Computed values

Formula, Space group, Theory, Shear modulus μ [GPa], E [GPa]
H2Hf2Mg3N6O2Ta2, R-3m, PBEsol, 94.5, 225
Ba6Pt2Zn, P-31m, r²SCAN, 9, 22